## RuPd5 in P-62m, hexagonal
rSCAN results
calculated Eg: 0.00 eV